Computed values

Dy2Mg2NiCuBi4 (R3m) by HSE06+D3 => density 9.47 g/cm³, energy above competing phases 19 meV/atom
SrPb2Te3 (Immm) by PET-OMat-S (machine-learned potential) => lowest optical phonon at the zone centre (negative if imaginary) 23.07 cm⁻¹
γ′-trinickel aluminide (Pm-3m), (001)-plane biaxial strain: +1.6% by LDA => calculated band gap 0.00 eV; vs lab value: unstrained Ni3Al (Cu3Au type, Pm-3m): band gap = 0 eV (a metal, no gap)
Al5Sb3Te3 (Cm) by r2SCAN => shear modulus 25 GPa, Young's modulus 62 GPa
radium lead selenide (RaPb3Se4) (Cmmm) by r2SCAN+rVV10 shifted to the HSE06 gap => refractive index at long wavelengths 3.38, electronic permittivity 11.4, refractive index at 589 nm 4.42, birefringence at long wavelengths 0.027, birefringence at 589 nm 0.081, onset of direct absorption at 1 per μm 1.53 eV
La-Ni-Zn compound LaNi3Zn2 (P6/mmm) by r2SCAN => bulk modulus 122 GPa
cubic mercury(II) fluoride(110) slab, 3.9 Å thick film by PBEsol => surface energy 0.36 J/m²
strontium gold scandium selenide (SrAuScSe3) (P2_1/m) by r2SCAN => elastic constant (C11) 63.4 GPa, elastic constant (C12) 28.1 GPa, elastic constant (C13) 50.4 GPa, elastic constant (C22) 110 GPa, elastic constant (C23) 39.7 GPa, elastic constant (C33) 71.9 GPa
sodium strontium uranium telluride (Na2SrUTe4) (I-4m2) by r2SCAN+rVV10 => mean Bader charge (Na) 0.85 e, mean Bader charge (Sr) 1.45 e, mean Bader charge (U) 1.83 e, mean Bader charge (Te) -1.25 e
lanthanum platinum silver germanide (La3Pt2Ag2Ge4) (Immm) by r2SCAN => elastic constant (C44) 33.4 GPa, elastic constant (C55) 41.1 GPa, elastic constant (C66) 39.4 GPa
ordered BaMg0.75Zn0.25 (P4/mmm), (001)-plane biaxial strain: -1.2% by HSE06 => density of states within about 0.2 eV of the Fermi level 0.795 states/eV per atom, energy relative to the unstrained cell 1.433 meV/atom, mean in-plane stress, positive in tension -0.279 GPa
AlN(10-10) covered by CaPb3 by r2SCAN with HSE06 band edges (remark: this method failed its lab check) => electron barrier 2.92 eV, hole barrier 2.69 eV
MgCoBO4 (Pnma), point defect Be_B, in the growth environment that most promotes this defect by r2SCAN with HSE06 band edges => formation energy with Fermi level in mid gap 0.92 eV
Co-Zn-Ga compound CoZnGa4 (Ibam) by r2SCAN => colour CIELAB (L*) 80, colour CIELAB (a*) 2, colour CIELAB (b*) 0.00, colour CIELAB (C*) 2
titanite-type CaAlTaO5, point defect Li_Ca, in the growth environment that most promotes this defect by r2SCAN with HSE06 band edges => formation energy with Fermi level in mid gap 0.95 eV
Fe3Zn5 (Cmmm) by PBEsol => mean spin polarisation of a current that phonons alone scatter 72 %, largest spin polarisation along any direction of a current that phonons alone scatter 83 %, size of the mean spin polarisation of a current that phonons alone scatter 72 %, phonon-limited resistivity at 300 K along the best direction 6.57 μΩ cm
LaB3O6 (P21/c) by r2SCAN => elastic constant (C11) 372 GPa, elastic constant (C12) 71.4 GPa, elastic constant (C13) 103 GPa, elastic constant (C22) 380 GPa, elastic constant (C23) 107 GPa, elastic constant (C33) 330 GPa
Pd4Se (P-421c) by r2SCAN => interband ε2 (0.5 eV) 78, interband ε2 (0.75 eV) 51, interband ε2 (1 eV) 42, interband ε2 (1.25 eV) 30, interband ε2 (1.5 eV) 23, interband ε2 (2 eV) 17
zinc-blende AlAs (F-43m), Te on As's site next to a vacancy of Al by HSE06 => net spin moment (charge -1) 1 μB, net spin moment (charge -2) 0 μB
barium titanium tin sulfide (Ba2TiSnS6) (R-3) by PET-OMat-S (machine-learned potential) => formation energy -1.29 eV per atom
Sr4CuZnW2O12 (P4/m) by r2SCAN => hole mass (in the ab plane) 2.9 m_e, hole mass (along c) 0.62 m_e
TiTaGeC (P-6m2) by r2SCAN => elastic constant (C11) 243 GPa, elastic constant (C12) 157 GPa, elastic constant (C13) 159 GPa, elastic constant (C33) 293 GPa, elastic constant (C44) 143 GPa
RbK(BH4)2 (R-3m) by r2SCAN => vibrational free energy (50 K) 178 meV/atom, vibrational free energy (100 K) 176 meV/atom, vibrational free energy (200 K) 167 meV/atom, vibrational free energy (298 K) 154 meV/atom, vibrational free energy (600 K) 88 meV/atom, vibrational free energy (1000 K) -37 meV/atom
SnGe2O4 (P42/mbc) by r2SCAN => density 5.16 g/cm³, energy above competing phases 142 meV/atom, cohesive energy 4.64 eV/atom
lithium silver fluoride (LiAgF4) (Pbcm) by r2SCAN => density 4.45 g/cm³, energy above competing phases 7 meV/atom, cohesive energy 3.19 eV/atom
calcium beryllium phosphide (Ca2BeP2) (Cmc2_1), (130) facet by r2SCAN => surface ionization energy 3.75 eV
cobalt zinc tin germanide (Co2Zn2SnGe) (Cm), (2,2) superlattice by MACE-MPA-0 (machine-learned potential) => bulk modulus 100 GPa
PdBi (P63/mmc) by r2SCAN => interband ε2 (3 eV) 9.9, interband ε2 (5 eV) 4.9
dicalcium aluminate (Ca2Al2O5) (Fmmm) by r2SCAN shifted to the HSE06 gap => refractive index at long wavelengths 1.75, electronic permittivity 3.06, refractive index at 589 nm 1.77, birefringence at long wavelengths 0.026, birefringence at 589 nm 0.027, Abbe number 57
Rh-Fe-Ga compound Rh2FeGa (Fm-3m) by r2SCAN => volume 13.4 Å³ per atom
yttrium scandium oxide (Y3ScO6) (Cmc2_1), temp. 300 K by r2SCAN => cubic forces at classical thermal displacements percent of harmonic 15, four phonon percent of heat carrying phonons scattering 7, tunnelling percent of conductivity 11
LaSbTe (Pnma) by r2SCAN+rVV10 => elastic constant (C11) 94.6 GPa, elastic constant (C12) 31.8 GPa, elastic constant (C13) 28.2 GPa, elastic constant (C22) 108 GPa, elastic constant (C23) 44.5 GPa, elastic constant (C33) 95.3 GPa